## RhSeF in P3m1, electrons as charge carriers
r2SCAN+SOC results
remark: The undoped crystal's own electrons and holes change the coefficient by 10 μV/K or more up to 10¹⁸ per cm³ at 900 K, and the second set's often at heavier doping and lower temperature too. Those values hang on the gap, and on giving electrons and holes the same relaxation time. r2SCAN usually makes a gap too narrow. HSE06 gives these bands a gap of 1.67 eV
peak thermoelectric power factor per relaxation time at 300 K for a thermopower magnitude of 100 μV/K or more: 8.5 ×10¹⁰ W/(m K² s)

## CuWO4 in I41/a
r2SCAN+U results
density ρ: 7.73 g cm⁻³
decomposition energy (negative if stable): 101 meV atom⁻¹
lab value: CuWO4 (distorted wolframite, P-1): density 7.79 g/cm³ (single crystal, X-ray density, X-ray diffraction)

## FeGe on AlSb(001)
DFT-r2SCAN results
interfacial energy: 1.19 J/m2

## SrSnO3(010) [Pnma] on HfO2(001) [P4_2/nmc]
r2SCAN+rVV10 with HSE06 band edges results
valence band offset (film relative to the substrate): 1.21 eV
conduction band offset (film relative to the substrate): -1.52 eV

## MnPd7Au4 in P-1
DFT-r2SCAN results
largest sphere-integrated spin magnetic moment: 4.28 Bohr magnetons

## BaSrScNbO6 in R3
DD-r2SCANH results
calculated electronic band gap: 5.1 eV

## MoAl5 in R-3c
DFT-r2SCAN results
remark: metallic, and in good metals electrons carry most of the heat
electronic thermal conductivity LσT at 300 K (Wiedemann–Franz): 36 W/m-K
B/G: 1.34
vl: 7.91 km s⁻¹
shear sound velocity: 4.84 km s⁻¹
vm: 5.34 km s⁻¹
TD: 643 K
lower limit of lattice thermal conductivity: 1.6 W/m-K

## Sr4SbAsO in I4mm
r2SCAN+rVV10 shifted to the HSE06 gap results
calculated optical absorption onset relative to Eg: 0.07 eV
direct optical absorption onset E_onset at 10 μm⁻¹: 2.64 eV
α_direct at λ = 589 nm: 4.7 per μm
photovoltaic efficiency limit of a 0.5 μm film from direct optical transitions: 25.2 %

## Ba2Y3S6 in C2/m
r2SCAN+rVV10 results
barium 5d density of states at the Fermi energy per eV per barium atom: 0.42
yttrium 4d density of states at the Fermi energy per eV per yttrium atom: 0.51
sulfur 3p density of states at the Fermi energy per eV per sulfur atom: 0.035

## Nb2GaC(10-10) [P6_3/mmc]/InGaSb2(100) [P-4m2] [zincblende (110)] interface
r2SCAN+rVV10 results
shortest interatomic distance across the interface: 2.69 Å
interfacial dipole: -0.18 eV

## monoclinic NiP2, (20-1) face, P termination above Ni, from the bulk band edges
DFT-r2SCAN results
VBM depth below vacuum: 5.3 eV

## YMgZn4 in P6/mmm
DFT-r2SCAN results
worst-axis resistivity scaling figure of merit ρ0 × λ: 11.8 ×10⁻¹⁶ Ω m²

## Tl8HfMo6O24 in C2/m
DFT-r2SCAN results
CBM effective mass: 4.90 m0

## BaB2C2 in I4/mcm, 600 K
DFT-r2SCAN results
phononic part of the thermal conductivity: 17 W/m-K
kL (no isotope scattering): 18 W/m-K
phonon thermal conductivity for a grain size of 100 nm: 14 W/m-K
thermal diffusivity due to phonons: 6.5 mm²/s
constant-volume heat capacity: 2.58 MJ/(m³ K)
mode-heat-capacity-weighted average anharmonic linewidth as a percentage of frequency: 1.5

## Sr5CaCd4 in P4/mmm, ε_biax = -2% in the (001) plane
DFT-r2SCAN results
calculated electronic band gap: 0.0 eV

## CaPd3P in Aea2, (111) face, P termination above P and Ca2Pd3
DFT-r2SCAN results
workfunction: 4.6 eV

## BaU2S5 in P2_1/c
DFT-HSE06 results
calculated electronic band gap: 1.8 eV

## Sc2O2S in P63/mmc, at 600 K
DFT-r2SCAN results
κL,a: 7.8 W/m-K
lattice thermal conductivity κl in the b direction: 7.8 W/m-K
κ_lat (c axis): 5.5 W/m-K

## CmZr2F12 in C2/m
DFT-r2SCAN results
plasma frequency: 0.31 eV
rms electron group velocity at EF: 0.38 ×10⁵ m/s
ρ0 × λ: 205 ×10⁻¹⁶ Ω m²
minimum plasma frequency: 0.16 eV
plasma frequency along the direction where it is highest: 0.38 eV
figure of merit ρλ along the optimal transport axis: 144 ×10⁻¹⁶ Ω m²

## Sn2PbSi in C2, using the Sn2GeSi cell parameters
DFT (LDA) results
remark: doubtful: so small a gap may close between the k-points
calculated electronic band gap: 0.1 eV

## K2InGaSn4 in I-42d
DFT-r2SCAN results
V/N: 31 Å3/atom

## Ca3BiO3Cl3 in Pnma
r2SCAN shifted to the HSE06 gap results
static index of refraction (electronic only): 1.86
high-frequency dielectric constant ε∞: 3.48
real part of the complex refractive index at 589 nm: 1.90
long-wavelength Δn: 0.023
birefringence value (Δn) at λ = 589 nm: 0.025
Abbe no.: 34

## CdSiP2 in I-42d
DFT-r2SCAN results
average on-site IFC (Cd): 96 N/m
average on-site IFC (Si): 236 N/m
average on-site IFC (P): 192 N/m

## CsCl-type TiCo
vdW-DF3-opt2 results
V/N: 13 Å3/atom

## PtCu5Au4 in P4/mmm
DFT-r2SCAN results
E_form: -0.1 eV atom⁻¹

## Ba4Sr2Au in C2/m
DFT-r2SCAN results
elastic modulus c44: 8.9 GPa
elastic modulus c55: 10.0 GPa
elastic modulus c66: 7.1 GPa
elastic modulus c15: -1.1 GPa
elastic modulus c25: 0.0 GPa
elastic modulus c35: 2.4 GPa

## La2CoC in Immm
r2SCAN+rVV10 results
electron occupation of the 5d subshell per lanthanum atom: 2.1
La 5d-band center vs. EF (occupied states): -1.81 eV
electron occupation of the 4f subshell per lanthanum atom: 0.2
La 4f-band center vs. EF (occupied states): -1.77 eV
electron occupation of the 3d subshell per cobalt atom: 7.7
Co 3d-band center vs. EF (occupied states): -1.96 eV

## BiNbO4 in C2/c, positive charge carriers (holes)
HSE06+SOC results
maximum S²σ/τ at 300 K: 17 ×10¹⁰ W/(m K² s)
maximum S²σ/τ at 600 K: 37 ×10¹⁰ W/(m K² s)
maximum S²σ/τ at 900 K: 53 ×10¹⁰ W/(m K² s)

## Hf8Zr3 in R-3m
DFT-r2SCAN results
number of electrons per f.u. not assigned to any atom: 0.03

## Cd2Ga3CrO8 in R-3m
r2SCAN+U shifted to the HSE06 gap results
no(589 nm): 2.00
refractive index for 589 nm light polarised parallel to the c-axis: 2.04

## ScHf2TiP4 in P2/m
DFT-r2SCAN results
average atomic basin volume of scandium from Bader analysis: 10.2 Å³
average atomic basin volume of hafnium from Bader analysis: 13.1 Å³
average atomic basin volume of titanium from Bader analysis: 10.3 Å³
average atomic basin volume of phosphorus from Bader analysis: 23.3 Å³

## Y2TiPt4Ge3 in P-4m2
DFT-r2SCAN results
shortest Pt–Ge bond length: 2.42 Å
shortest Ti–Pt bond length: 2.56 Å
shortest Y–Ge bond length: 3.08 Å